Simulation summary

1. ZrSn2Se4 (space group Pbam, orthorhombic), positive charge carriers (holes): r2SCAN+SOC (remark: The undoped crystal's own electrons and holes change the coefficient by 10 μV/K or more up to 10¹⁸ per cm³ at 600 K and up to 10¹⁹ at 900 K, and the second set's often at heavier doping and lower temperature too. Those values hang on the gap, and on giving electrons and holes the same relaxation time. r2SCAN usually makes a gap too narrow. HSE06 gives these bands a gap of 0.99 eV) Seebeck coefficient at 300 K (doping 1e+18 per cm³) 479 μV/K, Seebeck coefficient at 300 K (doping 1e+19 per cm³) 283 μV/K, Seebeck coefficient at 300 K (doping 1e+20 per cm³) 114 μV/K, Seebeck coefficient at 300 K (doping 1e+21 per cm³) 36 μV/K